Calculated properties

r²SCAN gives Ga₂PtZn₈ (C2/m) a L* value of 89, a CIE 1976 a* coordinate of 0.00, a CIELAB b* of -1 and a chroma in the CIE L*a*b* colour space of 1.
r²SCAN predicts that H₂NSc₂ (P-3m1) has a L* value of 59, a CIE 1976 a* coordinate of 3, a CIELAB b* of 1 and a chroma in the CIE L*a*b* colour space of 3.
r²SCAN gives plutonium diboride (PuB₂) (P6/mmm) a L* value of 79, a CIE 1976 a* coordinate of -2, a CIELAB b* of 5 and a chroma in the CIE L*a*b* colour space of 5.
r²SCAN predicts that La₆SbSn (P4/mmm) has a L* value of 82, a CIE 1976 a* coordinate of 1, a CIELAB b* of 13 and a chroma in the CIE L*a*b* colour space of 13.
r²SCAN predicts that AlGaNbZn (I-4m2) has a L* value of 73, a CIE 1976 a* coordinate of 2, a CIELAB b* of -1 and a chroma in the CIE L*a*b* colour space of 2.
r²SCAN predicts that AlMn₂Ru (F-43m) has a L* value of 78, a CIE 1976 a* coordinate of -1, a CIELAB b* of -1 and a chroma in the CIE L*a*b* colour space of 2.
r²SCAN predicts that CInSc₂ (R-3m) has a L* value of 74, a CIE 1976 a* coordinate of 0.00, a CIELAB b* of 1 and a chroma in the CIE L*a*b* colour space of 1.
r²SCAN gives MgZn (Cmmm) a L* value of 92, a CIE 1976 a* coordinate of 3, a CIELAB b* of -1 and a chroma in the CIE L*a*b* colour space of 3.
r²SCAN gives Al₃AuZr₁₂ (P4/mmm) a L* value of 80, a CIE 1976 a* coordinate of 0.00, a CIELAB b* of 1 and a chroma in the CIE L*a*b* colour space of 1.
r²SCAN predicts that AgAl₅Ga₆ (C2/m) has a L* value of 93, a CIE 1976 a* coordinate of -1, a CIELAB b* of -1 and a chroma in the CIE L*a*b* colour space of 2.
r2SCAN+rVV10 predicts that TlCuAsSe3 (P21/m) has a L* value of 73, a CIE 1976 a* coordinate of -2, a CIELAB b* of -4 and a chroma in the CIE L*a*b* colour space of 5.
r²SCAN predicts that PrRhIn5 (P4/mmm) has a L* value of 82, a CIE 1976 a* coordinate of -3, a CIELAB b* of 2 and a chroma in the CIE L*a*b* colour space of 4.
r²SCAN predicts that Pd₅Rh (Cmmm) has a L* value of 88, a CIE 1976 a* coordinate of 0.00, a CIELAB b* of 2 and a chroma in the CIE L*a*b* colour space of 2.
r2SCAN+rVV10 gives La₆P₂SiTe₃ (C2/m) a L* value of 60, a CIE 1976 a* coordinate of -5, a CIELAB b* of -6 and a chroma in the CIE L*a*b* colour space of 8.
r²SCAN gives Ti3Nb3Sb2 (R32) a L* value of 80, a CIE 1976 a* coordinate of 0.00, a CIELAB b* of 3 and a chroma in the CIE L*a*b* colour space of 3.
r²SCAN predicts that PtRuSc₂ (Fm-3m) has a L* value of 72, a CIE 1976 a* coordinate of 10, a CIELAB b* of 9 and a chroma in the CIE L*a*b* colour space of 13.